Simulation summary

The 119Sn Mössbauer spectrum of MgSn4Te5 in R-3m was studied in r²SCAN+rVV10, where its average isomer shift relative to CaSnO3 or SnO2 equals 3.56 mm/s.

Sn-119 Mossbauer data on Ca7Ni4Sn13 in #83 was studied in DFT-r2SCAN, where its average isomer shift relative to CaSnO3 or SnO2 equals 2.05 mm/s.

Sn-119 Mossbauer data on ScRu3Sn2 in #164 was studied in DFT-r2SCAN, where its average isomer shift relative to CaSnO3 or SnO2 equals 1.25 mm/s.

The 119Sn Mössbauer spectrum of CaSn2Sb2 in Cmcm was studied in r²SCAN+rVV10, where its average isomer shift relative to CaSnO3 or SnO2 equals 2.93 mm/s.